Crystal & Symmetry & Theory & Anisotropy constant K [MJ/m³] & Magnetic anisotropy ΔE [meV per magnetic atom] & Total spin magnetisation (μ₀M_spin) [T] \\
\hline
NaScVCl6 & P-31c & r2SCAN+SOC & 0.0076 & 0.010 & 0.16 \\